Calculated properties

With r2SCAN, we obtain for tetragonal NbPt12Sn3 in P4/mmm a nearest neighbours (Nb–Pt) of 2.77 Å, a nearest neighbours (Pt–Pt) of 2.77 Å and a nearest neighbours (Pt–Sn) of 2.81 Å.
With r2SCAN, we obtain for CaPd7As2 in I4/mmm a nearest neighbours (Pd–As) of 2.46 Å and a nearest neighbours (Ca–Pd) of 2.88 Å.
With r2SCAN+rVV10, we obtain for triclinic C18H18ClNO in P-1 a nearest neighbours (H–N) of 1.03 Å, a nearest neighbours (C–H) of 1.08 Å, a nearest neighbours (C–O) of 1.25 Å, a nearest neighbours (C–N) of 1.34 Å, a nearest neighbours (C–C) of 1.39 Å and a nearest neighbours (C–Cl) of 1.74 Å.
Calculations on tetragonal LaZn2Ge in P4/mmm with r2SCAN yield a nearest neighbours (La–Ge) of 3.06 Å and a nearest neighbours (Zn–Zn) of 3.06 Å.
With r2SCAN+U, we obtain for CsCeCrO4 in Imma a nearest neighbours (Cr–O) of 2.06 Å, a nearest neighbours (Ce–O) of 2.27 Å and a nearest neighbours (Cs–O) of 2.60 Å.
Calculations on tetragonal MoPd6Ga in P4/mmm with r2SCAN yield a nearest neighbours (Mo–Pd) of 2.74 Å, a nearest neighbours (Pd–Pd) of 2.74 Å and a nearest neighbours (Pd–Ga) of 2.76 Å.
Calculations on triclinic CsPbFe2Cl8 in P-1 with r2SCAN+U+rVV10 yield a nearest neighbours (Fe–Cl) of 2.22 Å, a nearest neighbours (Pb–Cl) of 2.87 Å and a nearest neighbours (Cs–Cl) of 3.46 Å.
Calculations on monoclinic Ba6Bi2PTe in P2_1/c with r2SCAN+rVV10 yield a nearest neighbours (Ba–P) of 3.12 Å, a nearest neighbours (Ba–Te) of 3.38 Å and a nearest neighbours (Ba–Bi) of 3.55 Å.
With r2SCAN+rVV10, we obtain for Na2CeSb2S6 in C2/m a nearest neighbours (Sb–S) of 2.68 Å, a nearest neighbours (Ce–S) of 2.69 Å and a nearest neighbours (Na–S) of 2.88 Å.
With r2SCAN, we obtain for Ba2Pd4Sb3P in P-4m2 a nearest neighbours (Pd–P) of 2.63 Å, a nearest neighbours (Pd–Sb) of 2.63 Å and a nearest neighbours (Ba–Sb) of 3.49 Å.
Calculations on C8H20Cl2N2O3Pt in P-1 with r2SCAN+rVV10 yield a nearest neighbours (Pt–Cl) of 2.31 Å.
With r2SCAN, we obtain for orthorhombic Ba3Rh2In3 in Cmcm a nearest neighbours (Rh–In) of 2.72 Å, a nearest neighbours (Ba–In) of 3.39 Å and a nearest neighbours (Ba–Rh) of 3.45 Å.
With r2SCAN+rVV10, we obtain for triclinic C18H14N4 in P-1 a nearest neighbours (C–H) of 1.08 Å, a nearest neighbours (C–N) of 1.33 Å and a nearest neighbours (C–C) of 1.34 Å.
With r2SCAN, we obtain for tetragonal Ta5NbIr2 in P-4m2 a nearest neighbours (Ta–Nb) of 2.56 Å, a nearest neighbours (Ta–Ta) of 2.57 Å and a nearest neighbours (Ta–Ir) of 2.86 Å.
With r2SCAN, we obtain for orthorhombic Ba2Al2O5 in Imma a nearest neighbours (Al–O) of 1.75 Å and a nearest neighbours (Ba–O) of 2.64 Å.
Calculations on monoclinic La3Au2Si4 in C2/m with r2SCAN yield a nearest neighbours (Si–Si) of 2.39 Å, a nearest neighbours (Au–Si) of 2.46 Å and a nearest neighbours (La–Si) of 3.23 Å.
Calculations on monoclinic La4Mg7Si6 in C2/m with r2SCAN yield a nearest neighbours (Mg–Si) of 2.61 Å and a nearest neighbours (La–Si) of 3.13 Å.
With r2SCAN+rVV10, we obtain for tetragonal BaCaTe2 in I4_1/amd a nearest neighbours (Ca–Te) of 3.15 Å and a nearest neighbours (Ba–Te) of 3.38 Å.
With r2SCAN, we obtain for monoclinic YPtZn3 in P2_1/m a nearest neighbours (Pt–Zn) of 2.57 Å, a nearest neighbours (Zn–Zn) of 2.60 Å and a nearest neighbours (Y–Pt) of 2.96 Å.
With r2SCAN+rVV10, we obtain for monoclinic AuGeSe3 in C2/m a nearest neighbours (Ge–Se) of 2.39 Å and a nearest neighbours (Au–Se) of 2.55 Å.
With r2SCAN, we obtain for hexagonal Ca3IrGa3Ge2 in P-62m a nearest neighbours (Ir–Ga) of 2.68 Å, a nearest neighbours (Ga–Ge) of 2.74 Å and a nearest neighbours (Ca–Ir) of 2.92 Å.
With r2SCAN+rVV10, we obtain for monoclinic CsThS3 in C2/m a nearest neighbours (S–S) of 2.08 Å, a nearest neighbours (Th–S) of 2.75 Å and a nearest neighbours (Cs–S) of 3.38 Å.
Calculations on Ba6Pt3Sb in P21/m with r2SCAN yield a nearest neighbours (Ba–Pt) of 3.08 Å and a nearest neighbours (Ba–Sb) of 3.53 Å.
Calculations on orthorhombic Ca6Ag5Zn in Cmmm with r2SCAN yield a nearest neighbours (Ca–Ag) of 3.17 Å and a nearest neighbours (Ca–Zn) of 3.17 Å.
With r2SCAN, we obtain for orthorhombic TaNb6V in Cmmm a nearest neighbours (Nb–V) of 2.82 Å, a nearest neighbours (Nb–Nb) of 2.83 Å and a nearest neighbours (Ta–Nb) of 2.85 Å.
With r2SCAN, we obtain for V2Ni3B2 in Cmmm a nearest neighbours (B–B) of 1.73 Å, a nearest neighbours (Ni–B) of 2.11 Å, a nearest neighbours (V–B) of 2.23 Å and a nearest neighbours (Ni–Ni) of 2.44 Å.
Calculations on orthorhombic Sr5Mg2In in Pbam with r2SCAN yield a nearest neighbours (Sr–In) of 3.37 Å and a nearest neighbours (Sr–Mg) of 3.63 Å.
Calculations on orthorhombic CaSbS3 in Pnma with r2SCAN yield a nearest neighbours (Sb–S) of 2.47 Å and a nearest neighbours (Ca–S) of 2.98 Å.
With r2SCAN+rVV10, we obtain for rhombohedral Y8P3Te3Se in R-3m a nearest neighbours (Y–P) of 2.76 Å, a nearest neighbours (Y–Se) of 2.91 Å and a nearest neighbours (Y–Te) of 3.08 Å.
Calculations on ScCoSi2 in Pnma with r2SCAN yield a nearest neighbours (Co–Si) of 2.30 Å and a nearest neighbours (Sc–Co) of 2.70 Å.
Calculations on triclinic C14H14ClNO6 in P-1 with r2SCAN+rVV10 yield a nearest neighbours (H–N) of 1.03 Å, a nearest neighbours (H–O) of 1.06 Å, a nearest neighbours (C–H) of 1.08 Å, a nearest neighbours (C–O) of 1.21 Å, a nearest neighbours (C–C) of 1.38 Å and a nearest neighbours (C–Cl) of 1.74 Å.
Calculations on monoclinic Ru2SbTe3 in Pm with r2SCAN yield a nearest neighbours (Ru–Sb) of 2.62 Å and a nearest neighbours (Ru–Te) of 2.62 Å.